Simulation summary

| Formula | Space group | Method | Remark | Average electron effective mass [m₀] |
|---|---|---|---|---|
| slawsonite (SrAl2Si2O8) | - | DFT-r2SCAN | - | 0.47 |
| YCuF6 | R-3m, No. 166 | PBEsol+SOC | doubtful: the gap is so narrow that the bands may be inverted | 0.97 |
| CsLiTeSe | P3m1 | MS1 | - | 0.42 |
| Na2Cr2US6 | C2/m, No. 12 | DFT-r2SCAN | - | 1.20 |